Calculated properties

LaMn3O4 (Pm-3n) | PBEsol | cell volume V: 183.8 Å³ | number of atoms in the cell: 16
L10 AlTi | r²SCAN | cell volume V (Z = 1): 32.11 Å³
Ag6AuIn (P4/mmm) | r²SCAN | cell volume V (8 atoms): 142.7 Å³
TlCN2 (P63/mmc) | PET-OMAD-S (machine-learned potential) | cell volume V (8 atoms): 131.9 Å³
orthorhombic Hg3S4Zn (Pmn2_1) | r²SCAN+rVV10 | cell volume V: 381.4 Å³ | number of formula units Z: 2
orthorhombic AsGa6P4Sb (C222) | r²SCAN | cell volume V (Z = 2): 526.7 Å³
orthorhombic Hg4MgS2Se3 (Imm2) | r²SCAN | cell volume V: 550.4 Å³ | number of formula units Z: 2
WPt3 (P63/mmc) | EAM (force field) | cell volume V: 128.3 Å³ | number of formula units Z: 2 | volume per atom: 16.04 Å³
rhombohedral Ba2SeTe (R-3m) | PBEsol+D3 | cell volume V (hexagonal axes): 451.8 Å³ | number of formula units Z: 3
orthorhombic BaBiSr (Imm2) | PET-MAD-S 1.6 (machine-learned potential) | cell volume V: 503.8 Å³ | number of atoms in the cell: 12
Li2TlAlSe2S2 (C2) | MACE-MPA-0 (machine-learned potential) | cell volume V (16 atoms): 380.2 Å³
InAuNiSn (P3m1) | PBEsol | cell volume V: 76.82 Å³ | number of formula units Z: 1 | volume per atom: 19.21 Å³
orthorhombic AlNiS2 (I2_12_12_1) | r²SCAN | cell volume V (Z = 4): 284.2 Å³
monoclinic Cs3GaSe3 (P2_1/c) | r²SCAN | cell volume V: 1088 Å³ | number of formula units Z: 4
Sn2PbSeTe2 (P21/m) | PET-OMat-S (machine-learned potential) | cell volume V (Z = 2): 383.3 Å³
trigonal Cd4S3Te (P3m1) | PBEsol | cell volume V (8 atoms): 215.7 Å³ | volume per atom: 26.96 Å³
tetragonal Al4ScTi2 (I4/mmm) | optB88-vdW | cell volume V (Z = 2): 245.3 Å³
fluorite-type LaH2 (Fm-3m) | HSE06 | cell volume V: 180.6 Å³ | number of atoms in the cell: 12 | volume per atom: 15.05 Å³
rhombohedral SSc2Y (R-3m) | PBEsol | cell volume V (hexagonal axes): 274.3 Å³ | number of atoms in the cell: 12
orthorhombic CoFe6NiPd8 (Cmmm) | EAM (force field) | cell volume V (Z = 2): 425.8 Å³
orthorhombic Bi4CsNi2Rb3 (Amm2) | PET-OMat-S+D3(BJ) (machine-learned potential) | cell volume V: 693.6 Å³ | number of atoms in the cell: 20
monoclinic Br3IO4Y4 (Cm) | rVV10 | cell volume V: 529.1 Å³ | number of formula units Z: 2
monoclinic CN2Na2 (C2/m) | r²SCAN | cell volume V (Z = 2): 127.8 Å³
RbBa2BiO5 (Immm) | HSE06 | cell volume V (18 atoms): 340.5 Å³ | volume per atom: 18.92 Å³